{"formula": "Sr2CuPbTe4", "sg": "P2/m", "xc": "DFT (PBEsol)", "cell volume (8 atoms) [Å³]": 257.2}
{"formula": "ZnRh2Si2", "sg": "P4/mbm, #127", "xc": "HSE06 hybrid DFT", "unit cell volume [Å³]": 134.5, "number of atoms in the cell": 10}
{"formula": "Ga2B2AsP3", "sg": "Pm, #6", "xc": "r²SCAN-L", "unit cell volume [Å³]": 129.8, "number of formula units Z": 1, "volume per atom [Å³]": 16.23}
{"formula": "HfZnAl2", "sg": "P4/mmm", "xc": "r2SCAN meta-GGA", "volume of the conventional unit cell [Å³]": 65.36, "number of formula units Z": 1}
{"formula": "AlMgY2", "sg": "P4/mmm, #123", "xc": "DFT-LDA", "unit cell volume [Å³]": 94.65, "number of atoms in the cell": 4, "volume per atom [Å³]": 23.66}
{"formula": "W2N3I3", "sg": "Pm, #6", "xc": "r²SCAN+rVV10", "unit-cell volume [Å³]": 189.9, "number of atoms in the cell": 8}
{"formula": "tetragonal BaO2", "sg": "I4/mmm", "xc": "HSE06 hybrid DFT", "unit-cell volume [Å³]": 99.30, "number of atoms in the cell": 6}
{"formula": "PbGe3STe3", "sg": "Cm, #8", "xc": "DFT (PBEsol)", "volume of the conventional unit cell (Z = 2) [Å³]": 417.6}
{"formula": "hcp Fe", "sg": "P63/mmc", "xc": "DFT-LDA", "remark": "doubtful", "unit cell volume (2 atoms) [Å³]": 19.10, "volume per atom [Å³]": 9.549}
{"formula": "WRh", "sg": "Pmma", "xc": "WC", "conventional cell volume (Z = 2) [Å³]": 58.41}
{"formula": "Ge5Si", "sg": "I-4m2, #119", "xc": "PET-MAD-S 1.6 (machine-learned potential)", "unit-cell volume [Å³]": 268.8, "number of atoms in the cell": 12}
{"formula": "Mo5NiIr4", "sg": "P4/mmm", "xc": "r2SCAN meta-GGA", "unit cell volume [Å³]": 144.3, "number of formula units Z": 1, "volume per atom [Å³]": 14.43}